Simulation summary

| Compound | Space group | Functional | Result |
|---|---|---|---|
| Cs3LuBrCl5 | P1, triclinic | PET-MAD-S 1.6 (machine-learned potential) | conventional cell volume (10 atoms) 382.7 Å³ |
| Hf2NbTl | Cmcm, orthorhombic | HISS | conventional cell volume 333.7 Å³; number of atoms in the cell 16 |
| Ba2LaTaO6 | C2/m, monoclinic | MS0 | conventional cell volume (Z = 2) 322.9 Å³; volume per atom 16.14 Å³ |
| sulvanite Cu3VS4 | - | DFT-PBE | conventional cell volume (Z = 1) 160.6 Å³ |